At the r2SCAN + SOC level, ZnAu2Br4 [I-42m] shows a r2SCAN gap with the coupling of 0.90 eV. At the r2SCAN + SOC level, LaYTe3 [Pnma] shows a r2SCAN gap with the coupling of 0.24 eV. At the r2SCAN + SOC level, F₃Ge [Fm-3m] shows a r2SCAN gap with the coupling of 4.27 eV. According to r2SCAN + SOC, Br₈Sr₃Tl₂ [C2/m] has a r2SCAN gap with the coupling of 4.07 eV. According to r2SCAN + SOC, As₂NaO₈Ta [C2/m] has a r2SCAN gap with the coupling of 2.81 eV. According to r2SCAN + SOC, La₂O₇Th₂ [P-4m2] has a r2SCAN gap with the coupling of 3.17 eV. According to r2SCAN + SOC, C₁₂H₉BrN₂ [P-1] has a r2SCAN gap with the coupling of 2.21 eV. At the r2SCAN + SOC level, C₂H₂CdClN₃ [C2/c] shows a r2SCAN gap with the coupling of 4.33 eV. At the r2SCAN + SOC level, C16H21AlClN [P-1] shows a r2SCAN gap with the coupling of 4.32 eV. At the r2SCAN + SOC level, CsRbPdSe2 [Imm2] shows a r2SCAN gap with the coupling of 1.08 eV. At the r2SCAN + SOC level, Br₆CaRb₄ [R-3c] shows a r2SCAN gap with the coupling of 4.88 eV. According to r2SCAN + SOC, Rb2AgCl3 [Pnma] has a r2SCAN gap with the coupling of 3.50 eV. At the r2SCAN + SOC level, MgNiO₆Y₂ [R-3] shows a r2SCAN gap with the coupling of 1.89 eV. At the r2SCAN + SOC level, AsSSc [Pnma] shows a r2SCAN gap with the coupling of 0.18 eV. According to r2SCAN + SOC, Li2Pb9(P4O13)2(P2O7)2 [P-1] has a r2SCAN gap with the coupling of 4.05 eV. According to r2SCAN + SOC, Br₆CuRb₂Sc [Fm-3m] has a r2SCAN gap with the coupling of 2.00 eV. According to r2SCAN + SOC, C₂H₆N₈O₄ [P-1] has a r2SCAN gap with the coupling of 2.88 eV.